Calculated properties

* scandium titanium oxide Sc₂TiO₅ (Pnma, orthorhombic): Boltzmann equation in r2SCAN average relative linewidth ⟨Γ/ω⟩ at 300 K from the r2SCAN phonon Boltzmann equation 15.41 %